First-principles data

compound; symmetry; method; result
wurtzite CdS; P63mc; vdW-DF3-opt2; unit cell volume (Z = 2) 101.0 Å³
Cl6Cs2CuIr; Fm-3m; r2SCAN; unit cell volume (40 atoms) 982.1 Å³
GeK2Pd2; R-3m; r²SCAN+rVV10; unit cell volume (hexagonal axes, 15 atoms) 493.8 Å³
diphosphorus triselenide; C2/m; HSE06+D3; unit cell volume (Z = 4) 455.7 Å³